First-principles data

trigonal Au1 Pt1 Sn2 (P-3m1, #164) was studied in DFT-r2SCAN, where its conventional cell volume equals 85.93 Å³ and its number of atoms in the cell equals 4.
palmierite-type Ba₃V₂O₈ was studied in PET-OMAD-S (machine-learned potential), where its unit cell volume (hexagonal axes, Z = 3) equals 607.3 Å³.
Within BEEF-vdW, Ti2MnCoSb2 (R3m) is found to have a conventional cell volume (hexagonal axes) of 324.1 Å³, a number of atoms in the cell of 18 and a volume per atom of 18.01 Å³.
Within DFT-r2SCAN, orthorhombic B2 Os1 Sc1 (Pnma, #62) is found to have a cell volume V of 180.2 Å³, a number of formula units Z of 4 and a volume per atom of 11.26 Å³.
Within DFT-r2SCAN, trigonal F6 K1 Na1 Sn1 (P312, #149) is found to have a cell volume V of 155.3 Å³ and a number of atoms in the cell of 9.
Within DFT-PBEsol, rhombohedral Cu1 O3 Pt1 (R-3, #148) is found to have a unit cell volume (hexagonal axes) of 318.2 Å³ and a number of atoms in the cell of 30.
ZrWSn2S8 (C2/m) was studied in PET-OMAD-S (machine-learned potential), where its cell volume equals 545.2 Å³ and its number of atoms in the cell equals 24.
Zr3MoSi2 (Cmmm) was studied in DFT-HSE06, where its unit cell volume equals 213.8 Å³ and its number of formula units Z equals 2.